C6N6S3 (space group P21/m) by HSE06+D3(BJ) => calculated band gap Eg 1.7 eV
KAuF4 (space group I4/mcm), electrons by r2SCAN+SOC => thermopower S with 1e+18 carriers/cm³ at 900 K -827 μV K⁻¹, thermopower S with 1e+19 carriers/cm³ at 900 K -629 μV K⁻¹, thermopower S with 1e+20 carriers/cm³ at 900 K -430 μV K⁻¹, thermopower S with 1e+21 carriers/cm³ at 900 K -230 μV K⁻¹
Ge₂La₃Rh₄ (space group C2/m) by r²SCAN => Fermi-level DOS projected onto La 5d orbitals (per eV per La atom) 0.46, Fermi-level DOS projected onto La 4f orbitals (per eV per La atom) 0.062, Fermi-level DOS projected onto Rh 4d orbitals (per eV per Rh atom) 0.37, Fermi-level DOS projected onto Ge 4s orbitals (per eV per Ge atom) 0.035, Fermi-level DOS projected onto Ge 4p orbitals (per eV per Ge atom) 0.32
C₃Hf₂Zr₂ (space group C2/m) by r²SCAN => C11 349 GPa, C12 89.0 GPa, C13 96.4 GPa, C22 402 GPa, C23 86.4 GPa, C33 368 GPa
AgGa (space group Pmmn) by r2SCAN+rVV10 => E_form 0.0 eV atom⁻¹
Al₃GaP₃Sb (space group Amm2) by BEEF-vdW => directional harmonic mean hole mass ⟨1/mh*⟩⁻¹ 0.203 mₑ, polycrystalline shear modulus in the Voigt-Reuss-Hill approximation 42.60 GPa, E_VRH 106.4 GPa, Hill-averaged Poisson ratio 0.248, Vickers hardness (empirical model) 6.433 GPa
Ni₂SbTi (space group Fm-3m) by GGA-PBEsol => E_form -0.4 eV atom⁻¹
SSeZr₂ (space group Imma) by optB88-vdW (remark: doubtful: it includes the strain energy of another functional's geometry) => formation energy referenced to the P4/nmm phases of ZrS and ZrSe 25.90 meV/atom